Simulation summary

compound; space group; method; result
MnCo₃Ge; R3m, no. 160; r²SCAN; net moment 8.2 μB/formula unit
Ta₂Cu; P4/nmm, no. 129; r²SCAN; net magnetic moment 0.00 μB per formula unit